Calculated properties

Calculations on Ba3GeS5 [I4/mcm] (at 300 K) with r2SCAN+rVV10 yield an a-axis lattice thermal conductivity of a single 100 nm grain of 0.66 W/mK, a grain-interior phonon thermal conductivity parallel to b at 100 nm grain size of 0.66 W/mK and an intragranular κ_lat along the c axis (grain size 100 nm) of 0.75 W/mK.

With SOGGA, we obtain for MgSiO3 ilmenite (+1.5% uniaxial strain along [0001]) a calculated smallest valence-to-conduction band gap at the same k-point of 6.055 eV. Experimentally, unstrained MgSiO3 (enstatite, Pbca) has a band gap of 8.8 eV (300 K, normal-incidence specular reflectance).

With r2SCAN+rVV10 with HSE06 band edges, we obtain for the point defect V_O in C11H13ClN2O2 [P2_1] (site 2a at 0.41 0.95 0.15) an E_ZPL (hole capture, initial charge -1) of 3.89 eV, a structural relaxation energy after a defect of charge -1 captures a hole of 0.68 eV, an average phonon energy for hole capture in charge state -1 of 132 meV, a classical hole capture barrier from the configuration coordinate diagram (initial charge -1) of 3.82 eV, a luminescence band maximum for radiative capture of a hole by the defect with charge -1 of 3.22 eV and an emission FWHM at 300 K for hole capture in charge state -1 of 0.71 eV.

With r2SCAN with HSE06 band edges, we obtain for the point defect As_Se in AgAl3As2Se2 [P-4m2] (remark: further charges may be stable) an unpaired electron number in the q = 0 state of 1 and an unpaired electron number in the q = -1 state of 0.00.